r2SCAN run on uranium platinum germanide UPtGe (space group Imm2) finished: energy release (−ΔE) for reaction with water ice = 1.96 eV per molecule
phonons alone in r2SCAN, at 300 K run on Sc2AsTe (space group P63/mmc) finished: electronic mean free path ℓ at T = 300 K calculated with r²SCAN = 7.5 nm